Hg8Cd7IrTe8Se8 (space group P1, #1) was studied in r2SCAN+rVV10, where its unit cell volume (32 atoms) equals 995.5 Å³.

Within DFT-r2SCAN, ruthenium cobalt nickel silicide (Ru2CoNi2Si10) (space group R3m, #160) is found to have a unit cell volume (hexagonal axes) of 611.1 Å³ and a number of formula units Z of 3.

calcium gold aluminum oxide (Ca2AuAlO4) (space group P4/mmm, #123) was studied in DFT-PBE, where its unit cell volume (Z = 1) equals 106.7 Å³.

potassium magnesium antimonide (KMgSb) (space group P4/nmm, #129) was studied in DFT-PBEsol, where its unit cell volume equals 187.8 Å³ and its number of formula units Z equals 2.

Within DFT-PBE, MgGeO2 (space group Amm2, #38) is found to have a unit cell volume of 312.0 Å³, a number of atoms in the cell of 24 and a volume per atom of 13.00 Å³.

Within DFT-r2SCAN, Sc2CCl2 (space group R-3m) is found to have a unit cell volume (hexagonal axes) of 280.7 Å³ and a number of atoms in the cell of 15.

hexagonal close-packed Ir was studied in PET-OMAD-S (machine-learned potential), where its unit cell volume (2 atoms) equals 28.08 Å³ and its volume per atom equals 14.04 Å³.

Within r2SCAN+U+rVV10, potassium molybdenum chloride (K3MoCl6) (space group P21/c, #14) is found to have a unit cell volume (Z = 4) of 1078 Å³.

BaSrZnTeO6 (space group Cm) was studied in SevenNet-0 (machine-learned potential), where its unit cell volume (20 atoms) equals 272.0 Å³.

Within optB88-vdW, intermetallic NbRh (space group P4/mmm, #123) is found to have a unit cell volume of 32.03 Å³, a number of atoms in the cell of 2 and a volume per atom of 16.01 Å³.

Within HSEsol, ScHS (space group P63/mmc, #194) is found to have a unit cell volume (6 atoms) of 72.90 Å³.

CsGeI3 (space group P4/mbm, #127) was studied in PET-MAD-S 1.6 (machine-learned potential) (remark: doubtful), where its unit cell volume (10 atoms) equals 419.4 Å³.

IrO2F2 (space group Cc) was studied in DFT-r2SCAN, where its unit cell volume (Z = 4) equals 249.2 Å³.

Within PET-OMAD-S+D3(BJ) (machine-learned potential), strontium titanium hafnium oxide (Sr2TiHfO6) (space group Amm2, #38) is found to have a unit cell volume of 253.3 Å³, a number of formula units Z of 2 and a volume per atom of 12.67 Å³.

Ca2Ni3Si5 (space group Ibam) was studied in DFT-r2SCAN, where its unit cell volume (Z = 4) equals 605.6 Å³.

Bi2CrSiO8 (space group P21/m, #11) was studied in DFT-r2SCAN, where its unit cell volume equals 347.3 Å³ and its number of formula units Z equals 2.